Within r2SCAN+D3(BJ), C18H4I4N4S4 (#2) is found to have a cell volume of 544.3 Å³ and a number of atoms in the cell of 34.